Calculated properties

LaAcF6 (Pmma) by r2SCAN+rVV10 => V/N 14.3 Å3/atom